| Crystal | Symmetry | Method | Result |
|---|---|---|---|
| orthorhombic RuNiSnSi | #31 | DFT-PBE | volume of the conventional unit cell 127.7 Å³; number of atoms in the cell 8; volume per atom 15.96 Å³ |
| Zn5SSe3Te | R3m | DFT (LDA) | cell volume V (hexagonal axes) 678.1 Å³; number of atoms in the cell 30 |
| ScTiW4 | F-43m | SCAN | conventional cell volume 417.5 Å³; number of atoms in the cell 24 |
| 1T-zirconium disulphide | #164 | DFT-r2SCAN | unit cell volume 71.97 Å³; number of atoms in the cell 3 |
| tetragonal B2CS | #122 | DFT-r2SCAN | unit cell volume 141.2 Å³; number of atoms in the cell 16 |
| rhombohedral Sr3DyRhO6 | #167 | r2SCAN+rVV10 | unit cell volume (hexagonal axes) 925.3 Å³; number of atoms in the cell 66; volume per atom 14.02 Å³ |
| HfNbO4 | P4/mmm | PET-OMat-S (machine-learned potential) | volume of the conventional unit cell 64.75 Å³; number of formula units Z 1 |
| monoclinic Na3Ca2OsO6 | #12 | DFT-r2SCAN | volume of the unit cell (Z = 2) 302.4 Å³ |
| 3C-SrIrO3 | - | DFT-r2SCAN | volume of the conventional unit cell (Z = 4) 246.0 Å³ |
| triclinic Ca10InNb5O24 | #1 | DFT-r2SCAN | cell volume 509.2 Å³; number of atoms in the cell 40 |
| zinc-blende MgSe | F-43m | vdW-DF-cx | unit cell volume (8 atoms) 216.6 Å³ |
| cubic NdIr2 | #227 | r2SCANh | conventional cell volume 444.2 Å³; number of atoms in the cell 24 |
| monoclinic Tl2HgBr4 | #12 | DFT-PBEsol | volume of the conventional unit cell 460.8 Å³; number of atoms in the cell 14; volume per atom 32.91 Å³ |
| monoclinic KOsBeH7 | #4 | DFT-r2SCAN | unit cell volume (20 atoms) 226.2 Å³ |
| monoclinic In2S3 (indium sulphide) | #9 | DFT-PBEsol | unit cell volume 509.1 Å³; number of formula units Z 4 |
| tetragonal LaRu2Cu2C | #123 | DFT-r2SCAN | unit cell volume (Z = 1) 91.47 Å³ |
| monoclinic NaGaAs | #12 | DFT-r2SCAN | conventional cell volume 277.9 Å³; number of atoms in the cell 12 |
| NaNbN2 | Pna21 | r2SCAN+rVV10 | cell volume 244.6 Å³; number of formula units Z 4 |
| MgBi2O6 | C2/m | SCAN | unit cell volume (18 atoms) 247.0 Å³ |
| PdBrF | P21 | r2SCAN+rVV10 | cell volume (Z = 2) 118.6 Å³ |
| Mn6PtAu2 | Fmmm | DFT-r2SCAN | cell volume V (Z = 4) 553.0 Å³ |
| tetragonal Sc4Rh8Zn2CdGa | #139 | PET-MAD-S 1.6 (machine-learned potential) | cell volume V 483.5 Å³; number of atoms in the cell 32 |
| hexagonal LuNi2B | #180 | DFT-PBE | unit cell volume (Z = 3) 155.9 Å³; volume per atom 12.99 Å³ |
| cubic KH (potassium hydride) | #225 | DFT-r2SCAN | unit cell volume 180.7 Å³; number of formula units Z 4; volume per atom 22.58 Å³ |
| monoclinic Fe3Au8 | #12 | DFT-PBEsol | cell volume V (Z = 2) 346.3 Å³ |
| monoclinic Ba3YInSb4 | #12 | DFT-r2SCAN | volume of the unit cell (Z = 4) 1336 Å³ |
| monoclinic AlIn3P2As2 | #6 | PET-OMAD-S (machine-learned potential) | unit cell volume 202.6 Å³; number of atoms in the cell 8; volume per atom 25.32 Å³ |
| Na2MoO3 | C2/m | DFT-r2SCAN | unit cell volume (24 atoms) 278.9 Å³ |
| orthorhombic NbCu5 | #65 | DFT-r2SCAN | cell volume V 152.3 Å³; number of formula units Z 2 |
| ZnSiTeO6 | P42nm | DFT-r2SCAN | unit-cell volume 176.0 Å³; number of formula units Z 2 |
| rhombohedral ReSSe | #160 | rev-vdW-DF2 | volume of the conventional unit cell (hexagonal axes) 168.4 Å³; number of formula units Z 3; volume per atom 18.71 Å³ |
| monoclinic PNO5 | #11 | r2SCAN+rVV10 | unit cell volume (28 atoms) 316.1 Å³ |